DFT results

Q: What does r2SCAN meta-GGA give for radium lead tungsten oxide (RaPbWO₆) (P312)?
A: The static dielectric constant is 23.4.